DFT results

When SrZn2As2 (space group P-3m1) is calculated with WC, the unit cell volume is 109.4 Å³ and the number of atoms in the cell is 5.
We ran MACE-MPA-0 (machine-learned potential) on Hf2Zr6ON (space group Fm-3m) and found that its unit cell volume (Z = 4) is 757.1 Å³ and its volume per atom is 18.93 Å³.
We ran r2SCAN meta-GGA on Li2Mn2GeO5 (space group Pnma) and found that its unit cell volume (40 atoms) is 449.6 Å³ and its volume per atom is 11.24 Å³.
When Mg2ZnAl (space group Pm) is calculated with DFT (PBEsol), the unit cell volume (4 atoms) is 73.97 Å³ and the volume per atom is 18.49 Å³.